Computed values

linear response in r²SCAN run on Zr3Ru in P4/mmm finished: total EPC strength = 0.59
DFT-r2SCAN run on Zr2IrAl in P21/m finished: worst-axis resistivity scaling figure of merit ρ0 × λ = 23.9 ×10⁻¹⁶ Ω m²
DFT-r2SCAN run on AuInZrS3 in Cmcm finished: formation enthalpy = -1.04 eV atom⁻¹
MACE-MPA-0 (machine-learned potential) run on Sr-Pd-Cu compound Sr2PdCu in R3m finished: lowest ω_opt(Γ) (< 0 if imaginary) = 70.72 cm⁻¹
DFT (LDA) run on inverse spinel MgIn2S4(121) slab in Imma finished: surface energy = 0.63 J/m²
DFT-r2SCAN run on Y2Mg2Ni15 in R-3m finished: worst-axis resistivity scaling figure of merit ρ0 × λ = 14.8 ×10⁻¹⁶ Ω m², spin polarization of the current = 43 %
r²SCAN with HSE06 band edges run on ternary skutterudite Co2Ge3Te3, substitutional antimony impurity at the tellurium site (SbTe), site (0.05, 0.6, 0.6), multiplicity 18, Wyckoff letter f (remark: further charges may be stable) finished: E(+/-) - E_VBM = 0.01 eV, E_CBM - E(+/-) = 1.09 eV
r²SCAN+rVV10 run on C10H2Ag4O8 in P2_1/c finished: mean atoms-in-molecules (AIM) basin volume for Ag = 18.2 Å^3, mean atoms-in-molecules (AIM) basin volume for H = 5.2 Å^3, mean atoms-in-molecules (AIM) basin volume for C = 7.7 Å^3, mean atoms-in-molecules (AIM) basin volume for O = 13.8 Å^3
r²SCAN+U run on Cu1 Eu1 Fe1 O5 Ra1 in P4mm finished: calculated VBM–CBM gap = 0.30 eV
DFT-r2SCAN run on vanadium gallium phosphide (V6GaP) in Pm-3 finished: bulk modulus = 200 GPa
r²SCAN shifted to the HSE06 gap run on As1 Cd1 Cu1 H1 O5 in Pnma finished: direct optical absorption onset E_onset at 1 μm⁻¹ = 3.53 eV, calculated onset energy in excess of the band gap Eg = 0.11 eV, direct optical absorption onset E_onset at 10 μm⁻¹ = 3.70 eV, direct optical absorption coefficient α at λ = 589 nm = 0.00 per μm, limiting efficiency of a 0.5-micrometre-thick solar cell based on the direct absorption spectrum = 1.2 %
GFN1-xTB (tight binding) run on Al6 As1 P5 in Pmm2 finished: bulk modulus = 70 GPa